When PtCu7 (Fm-3m) is calculated with DFT-r2SCAN, the electrons per atom (filled shells, Pt 5d) is 9.2, the band centre from the Fermi level (filled shells, Pt 5d) is -3.61 eV, the electrons per atom (filled shells, Cu 3d) is 9.8 and the band centre from the Fermi level (filled shells, Cu 3d) is -2.78 eV. We ran r2SCAN+U on Na2Cu7O2(SeO3)4Cl4 (P-1) and found that its electrons per atom (filled shells, O 2p) is 5.0 and its band centre from the valence band top (filled shells, O 2p) is -3.17 eV. We ran r2SCAN+U on CuCdZnF6 (C2/c) and found that its electrons per atom (filled shells, F 2p) is 5.8 and its band centre from the valence band top (filled shells, F 2p) is -3.11 eV. We ran DFT-r2SCAN on hcp Ho and found that its electrons per atom (filled shells, Ho 5d) is 2.1 and its band centre from the Fermi level (filled shells, Ho 5d) is -1.06 eV. We ran DFT-r2SCAN on Y2Ni3 (Immm) and found that its electrons per atom (filled shells, Y 4d) is 2.2, its band centre from the Fermi level (filled shells, Y 4d) is -2.30 eV, its electrons per atom (filled shells, Ni 3d) is 8.9 and its band centre from the Fermi level (filled shells, Ni 3d) is -1.90 eV. When SrFe2(P2O7)2 (P-1) is calculated with r2SCAN+U, the electrons per atom (filled shells, Fe 3d) is 5.6, the band centre from the valence band top (filled shells, Fe 3d) is -5.66 eV, the electrons per atom (filled shells, P 3p) is 1.1, the band centre from the valence band top (filled shells, P 3p) is -5.33 eV, the electrons per atom (filled shells, O 2p) is 5.1 and the band centre from the valence band top (filled shells, O 2p) is -2.92 eV. We ran r2SCAN+rVV10 on SrRuSb2 (P4/nmm) and found that its electrons per atom (filled shells, Ru 4d) is 7.7, its band centre from the Fermi level (filled shells, Ru 4d) is -1.93 eV, its electrons per atom (filled shells, Sb 5s) is 1.7, its band centre from the Fermi level (filled shells, Sb 5s) is -9.30 eV, its electrons per atom (filled shells, Sb 5p) is 3.7 and its band centre from the Fermi level (filled shells, Sb 5p) is -2.78 eV. When KHgSnBr5 (C2/c) is calculated with r2SCAN+rVV10, the electrons per atom (filled shells, Sn 5p) is 1.4, the electrons per atom (filled shells, Br 4p) is 5.5 and the band centre from the valence band top (filled shells, Br 4p) is -2.43 eV. We ran DFT-r2SCAN on Ir (P63/mmc) and found that its electrons per atom (filled shells, Ir 5d) is 7.8 and its band centre from the Fermi level (filled shells, Ir 5d) is -4.05 eV. When AgVO3·H2O (Pnma) is calculated with r2SCAN+rVV10, the electrons per atom (filled shells, Ag 4d) is 9.8, the band centre from the valence band top (filled shells, Ag 4d) is -1.51 eV, the electrons per atom (filled shells, V 3d) is 2.9, the band centre from the valence band top (filled shells, V 3d) is -4.05 eV, the electrons per atom (filled shells, O 2p) is 4.8 and the band centre from the valence band top (filled shells, O 2p) is -3.49 eV. We ran r2SCAN+U on Cs3Ca2PuCl9 (P-3m1) and found that its electrons per atom (filled shells, Cl 3p) is 5.7 and its band centre from the valence band top (filled shells, Cl 3p) is -5.80 eV. We ran DFT-r2SCAN on Pr3Rh4Sn13 (Pm-3n) and found that its electrons per atom (filled shells, Sn 5p) is 2.5 and its band centre from the Fermi level (filled shells, Sn 5p) is -3.19 eV. We ran DFT-r2SCAN on Sc3AlGe2 (Immm) and found that its electrons per atom (filled shells, Sc 3d) is 1.9, its band centre from the Fermi level (filled shells, Sc 3d) is -1.85 eV, its electrons per atom (filled shells, Al 3p) is 2.3, its band centre from the Fermi level (filled shells, Al 3p) is -3.49 eV, its electrons per atom (filled shells, Ge 4s) is 1.4 and its band centre from the Fermi level (filled shells, Ge 4s) is -8.81 eV. When BaAgAl2Sn (I4mm) is calculated with DFT-r2SCAN, the electrons per atom (filled shells, Sn 5s) is 1.4, the band centre from the Fermi level (filled shells, Sn 5s) is -7.46 eV, the electrons per atom (filled shells, Sn 5p) is 3.2 and the band centre from the Fermi level (filled shells, Sn 5p) is -2.64 eV. When TbAgTe2 (P-421m) is calculated with r2SCAN+rVV10, the electrons per atom (filled shells, Ag 4d) is 9.9, the band centre from the valence band top (filled shells, Ag 4d) is -4.08 eV, the electrons per atom (filled shells, Tb 5d) is 2.0, the electrons per atom (filled shells, Te 5s) is 1.7, the band centre from the valence band top (filled shells, Te 5s) is -11.03 eV and the electrons per atom (filled shells, Te 5p) is 4.6. We ran r2SCAN+rVV10 on Rb2YbBr4 (I4/mmm) and found that its electrons per atom (filled shells, Rb 4p) is 6.0, its band centre from the valence band top (filled shells, Rb 4p) is -13.45 eV, its electrons per atom (filled shells, Yb 5d) is 1.3, its electrons per atom (filled shells, Yb 4f) is 13.9, its band centre from the valence band top (filled shells, Yb 4f) is -0.08 eV and its electrons per atom (filled shells, Br 4p) is 5.5.